Simulation summary

BaSrCuO₂Se (I4/mmm, #139) | LDA (remark: doubtful: it includes the strain energy of another functional's geometry) | mixing enthalpy with respect to P4/mmm Ba₂CuO₂Se and P4/mmm Sr₂CuO₂Se 16.09 meV atom⁻¹